Calculated properties

* orthorhombic Y₃RhPt₂Zn₂Sn [Amm2]: r²SCAN colour CIELAB (L*) 73, colour CIELAB (a*) 3, colour CIELAB (b*) -2, colour CIELAB (C*) 4
* monoclinic RbCr₅S₈ [C2/m]: r²SCAN net magnetic moment 0.00 μB per atom
* cubic ordered Cd₀.₁₂₅Zn₀.₈₇₅Se [F4̄3m]: HSE theoretical band gap 2.22 eV
* tetragonal Cr₄Al [I4/m]: r²SCAN net magnetic moment 0.00 μB per atom
* K3LiU2Se6 [C2/m]: r²SCAN+rVV10 magnetisation 0.14 T, spin polarisation at Fermi level 100 %
* TaNbAsSb [Pc]: PET-OMAD-S (machine-learned potential) (remark: without LO-TO splitting) highest zone-center phonon frequency 295 cm⁻¹
* trigonal TiMoTe₃F [P3m1]: GW (G₀W₀@r²SCAN) distance between the two spins' valence tops 0.09 eV, distance between the two spins' conduction bottoms 0.33 eV, quasiparticle weight at valence top 0.66, quasiparticle weight at conduction bottom 0.69
* orthorhombic Sr₂MnUS₅ [Cmc2₁]: r²SCAN electrons per atom (filled shells, Mn 3d) 5.3, band centre from the valence band top (filled shells, Mn 3d) -2.98 eV, electrons per atom (filled shells, U 6d) 2.4, electrons per atom (filled shells, U 5f) 2.9, band centre from the valence band top (filled shells, U 5f) -0.84 eV, electrons per atom (filled shells, S 3p) 4.9
* orthorhombic C₈H₅KO₄ [Pca2₁]: r²SCAN+rVV10 nearest neighbours (H–O) 1.04 Å, nearest neighbours (H–C) 1.08 Å, nearest neighbours (C–O) 1.23 Å, nearest neighbours (C–C) 1.39 Å, nearest neighbours (K–O) 2.61 Å
* triclinic C₁₈H₁₂Dy₂O₁₄ [P1̄], (110) surface, terminated by H (out of HO) over O (out of HO), half a layer of H, H (out of HO), O (out of HO) and 2 C, from the bulk band edges: r²SCAN+rVV10 (remark: 4f levels left out) surface electron affinity 3.69 eV
* monoclinic CdHg₂ZnTe₃S [Pm]: GGA-PBEsol transverse speed of sound in a polycrystal 1.500 km/s, elastic Debye temperature 161.1 K
* monoclinic Sc₈Zn₂In [C2/m]: r²SCAN Curie Weiss temperature 10 K